Computed values

When Sn3SbF9 (Pbcm) is calculated with r2SCAN shifted to the HSE06 gap, the direct absorption onset at α = 1 μm⁻¹ is 4.92 eV, the theoretical offset of the absorption onset above the band gap is 0.40 eV, the direct absorption onset at α = 10 μm⁻¹ is 5.03 eV, the direct optical absorption coefficient α at λ = 589 nm is 0.00 per μm and the η<sub>max</sub> of an ideal 0.5 μm thick solar cell (direct transitions only) is 0.0 %.
We ran r2SCAN shifted to the HSE06 gap on Ba2TaN3 (C2/c) and found that its direct absorption onset at α = 1 μm⁻¹ is 3.06 eV, its theoretical offset of the absorption onset above the band gap is 0.07 eV, its direct absorption onset at α = 10 μm⁻¹ is 3.49 eV, its direct optical absorption coefficient α at λ = 589 nm is 0.00 per μm and its η<sub>max</sub> of an ideal 0.5 μm thick solar cell (direct transitions only) is 3.7 %.
When Ca3Fe2W2O12 (Pm) is calculated with r2SCAN+U shifted to the HSE06 gap, the direct absorption onset at α = 1 μm⁻¹ is 3.44 eV, the theoretical offset of the absorption onset above the band gap is 0.07 eV, the direct absorption onset at α = 10 μm⁻¹ is 3.76 eV, the direct optical absorption coefficient α at λ = 589 nm is 0.00 per μm and the η<sub>max</sub> of an ideal 0.5 μm thick solar cell (direct transitions only) is 1.5 %.
We ran r2SCAN shifted to the HSE06 gap on KMgGaF6 (Imma) and found that its direct absorption onset at α = 1 μm⁻¹ is 8.34 eV, its theoretical offset of the absorption onset above the band gap is 0.43 eV, its direct absorption onset at α = 10 μm⁻¹ is 9.18 eV, its direct optical absorption coefficient α at λ = 589 nm is 0.00 per μm and its η<sub>max</sub> of an ideal 0.5 μm thick solar cell (direct transitions only) is 0.0 %.
We ran r2SCAN+U+rVV10 shifted to the HSE06 gap on triclinic Mn<sub>2</sub>F<sub>7</sub> (P-1, triclinic) and found that its direct absorption onset at α = 1 μm⁻¹ is 4.23 eV, its theoretical offset of the absorption onset above the band gap is 0.01 eV, its direct absorption onset at α = 10 μm⁻¹ is 4.26 eV, its direct optical absorption coefficient α at λ = 589 nm is 0.00 per μm and its η<sub>max</sub> of an ideal 0.5 μm thick solar cell (direct transitions only) is 0.0 %.
When P4S6 (P21/m) is calculated with r2SCAN+rVV10 shifted to the HSE06 gap, the direct absorption onset at α = 1 μm⁻¹ is 3.10 eV, the theoretical offset of the absorption onset above the band gap is 0.22 eV, the direct absorption onset at α = 10 μm⁻¹ is 3.36 eV, the direct optical absorption coefficient α at λ = 589 nm is 0.00 per μm and the η<sub>max</sub> of an ideal 0.5 μm thick solar cell (direct transitions only) is 3.5 %.
When triclinic C<sub>12</sub>H<sub>10</sub>CdN<sub>6</sub>O<sub>3</sub> (P-1, triclinic) is calculated with r2SCAN+rVV10 shifted to the HSE06 gap, the direct absorption onset at α = 1 μm⁻¹ is 4.12 eV, the theoretical offset of the absorption onset above the band gap is 0.09 eV, the direct absorption onset at α = 10 μm⁻¹ is 4.12 eV, the direct optical absorption coefficient α at λ = 589 nm is 0.00 per μm and the η<sub>max</sub> of an ideal 0.5 μm thick solar cell (direct transitions only) is 0.0 %.
We ran r2SCAN+U+rVV10 shifted to the HSE06 gap on trigonal NpMnRbBr<sub>6</sub> (P-31c, trigonal) and found that its direct absorption onset at α = 1 μm⁻¹ is 4.64 eV, its theoretical offset of the absorption onset above the band gap is 0.88 eV, its direct absorption onset at α = 10 μm⁻¹ is 4.91 eV, its direct optical absorption coefficient α at λ = 589 nm is 0.00 per μm and its η<sub>max</sub> of an ideal 0.5 μm thick solar cell (direct transitions only) is 0.1 %.